First-principles data

Compound & Symmetry & Functional & Total spin magnetic moment with spin-orbit coupling [μB per formula unit] \\
\hline
Ti$_{6}$IrGa$_{3}$ & P2$_{1}$/m & r2SCAN meta-GGA & 0.22 \\
Y5AlBi2 & Pbam & r²SCAN+rVV10 & 2.49 \\
LaIr2Ga9 & P6/mmm & r2SCAN meta-GGA & 0.25 \\
Rb$_{4}$YPu$_{3}$O$_{12}$ & I4/mmm & r2SCAN meta-GGA & 4.72 \\
Fe$_{7}$SnN$_{2}$ & P4/mmm & r2SCAN meta-GGA & 17.88 \\
Sr$_{14}$Al$_{8}$Bi$_{3}$ & R$\bar{3}$ & r2SCAN meta-GGA & 0.51 \\
La8Ir4Pt & C2/m & r2SCAN meta-GGA & 0.62 \\
Sc$_{4}$NTe$_{3}$ & Cmmm & r2SCAN meta-GGA & 0.48 \\
Co$_{3}$InSn$_{5}$ & P6/mmm & r2SCAN meta-GGA & 1.43 \\